Computed values

When Mg2ZrO4 (Fd-3m) is calculated with MACE-MPA-0 (machine-learned potential), the unit cell volume (56 atoms) is 663.0 Å³.
When MoSSe (P-3m1) is calculated with GFN1-xTB (tight binding) (remark: doubtful: it relaxed to a cell whose proportions differ from the given one's by over 8%), the unit cell volume (Z = 2) is 114.8 Å³.
When CsCl-type RhHo is calculated with PBE0, the unit cell volume is 38.72 Å³, the number of atoms in the cell is 2 and the volume per atom is 19.36 Å³.
We ran r2SCAN+rVV10 on (H3O)Ti2O3(HF)F3·2H2O (P-1) and found that its unit cell volume is 370.8 Å³ and its number of formula units Z is 2.
When SrTiCu (P4mm) is calculated with r²SCAN, the unit cell volume (12 atoms) is 326.3 Å³ and the volume per atom is 27.19 Å³.
When alpha-GaTe is calculated with r2SCAN+rVV10, the unit cell volume (Z = 12) is 730.8 Å³.
We ran PBEsol on L12 AlNi3 and found that its unit cell volume is 43.60 Å³ and its number of atoms in the cell is 4.
When Ga5N2As3 (R3m) is calculated with PBEsol, the unit cell volume (hexagonal axes, Z = 3) is 535.6 Å³.
When PtNiAs (P4/nmm) is calculated with PBE, the unit cell volume is 88.87 Å³ and the number of formula units Z is 2.
When Cr4Mg (P-1) is calculated with r²SCAN, the unit cell volume is 62.39 Å³, the number of formula units Z is 1 and the volume per atom is 12.48 Å³.
When Sn5Ni3Co2Zr4Sc (C2, monoclinic) is calculated with r²SCAN, the unit cell volume is 580.2 Å³ and the number of formula units Z is 2.
When SnSeS (R-3m, rhombohedral) is calculated with rev-vdW-DF2, the unit cell volume (hexagonal axes) is 454.1 Å³, the number of formula units Z is 6 and the volume per atom is 25.23 Å³.
When Sn2Ge2STe2Se (Pm, monoclinic) is calculated with rev-vdW-DF2, the unit cell volume is 231.3 Å³, the number of formula units Z is 1 and the volume per atom is 28.91 Å³.
We ran r²SCAN on GaCu3La2Ge4 (P-4m2, tetragonal) and found that its unit cell volume is 186.0 Å³ and its number of atoms in the cell is 10.
We ran r²SCAN on Sc6O5 (Cmmm, orthorhombic) and found that its unit cell volume is 266.9 Å³, its number of formula units Z is 2 and its volume per atom is 12.13 Å³.
When AgTi (Pmma, orthorhombic) is calculated with r²SCAN, the unit cell volume (4 atoms) is 68.58 Å³ and the volume per atom is 17.14 Å³.
When Pt6CrV (P4/mmm, tetragonal) is calculated with BEEF-vdW, the unit cell volume is 122.1 Å³ and the number of formula units Z is 1.
We ran PBE+D3(BJ) on Nb2WReS8 (P3m1) and found that its unit cell volume (12 atoms) is 214.8 Å³.
When LaZrAs (P4/nmm) is calculated with PBEsol, the unit cell volume is 143.6 Å³ and the number of atoms in the cell is 6.
When HfSnO4 (Cmmm) is calculated with LDA, the unit cell volume (12 atoms) is 143.9 Å³.
We ran vdW-DF-cx on α-KHF2 (I4/mcm) and found that its unit cell volume is 220.2 Å³ and its number of atoms in the cell is 16.
We ran PBE+D3 on HgZn2SeTe2 (I-4m2, tetragonal) and found that its unit cell volume (Z = 2) is 345.7 Å³.
When Li2CsBr3 (Cmcm, orthorhombic) is calculated with r2SCAN+rVV10, the unit cell volume (24 atoms) is 717.1 Å³ and the volume per atom is 29.88 Å³.
When Na2BrCl (P4/mmm) is calculated with LDA, the unit cell volume is 91.05 Å³ and the number of formula units Z is 1.
When Fe7Mn2 (P-3m1, trigonal) is calculated with r²SCAN, the unit cell volume (Z = 1) is 112.6 Å³ and the volume per atom is 12.51 Å³.
When RbNCO (R3m) is calculated with SevenNet-0 (machine-learned potential), the unit cell volume (hexagonal axes, Z = 3) is 280.2 Å³.
When Ac2GdLaO6 (Pm, monoclinic) is calculated with r²SCAN, the unit cell volume (Z = 1) is 169.2 Å³.
When AlVSe2O8 (P21/c) is calculated with r2SCAN+U+rVV10, the unit cell volume is 592.8 Å³ and the number of atoms in the cell is 48.
When Zn3Hf2 (Cmcm, orthorhombic) is calculated with r²SCAN, the unit cell volume (20 atoms) is 342.8 Å³ and the volume per atom is 17.14 Å³.
When CdZn3Se4 (P-43m, cubic) is calculated with PBEsol, the unit cell volume (8 atoms) is 189.2 Å³.
When Ta3Bi8Y4SbO28 (P2/m, monoclinic) is calculated with r2SCANh, the unit cell volume is 616.0 Å³ and the number of formula units Z is 1.
When TaZrSi2 (P21/m, monoclinic) is calculated with PET-OMat-S (machine-learned potential), the unit cell volume is 131.6 Å³ and the number of formula units Z is 2.